Computed values

formula	space group	functional	result
monoclinic Al₂B₄As₃PSb₂	Cm, no. 8	r²SCAN	volume of the conventional unit cell (Z = 2) 429.6 Å³
CaFe2O4-type SrSc₂O₄	-	SCAN	unit cell volume (Z = 4) 346.4 Å³; volume per atom 12.37 Å³
monoclinic CaPO₃	C2/m, no. 12	r²SCAN	volume of the conventional unit cell 264.6 Å³; number of atoms in the cell 20; volume per atom 13.23 Å³
Ti2VMoN2	Imm2	PET-OMAD-S (machine-learned potential)	unit cell volume (12 atoms) 139.7 Å³; volume per atom 11.64 Å³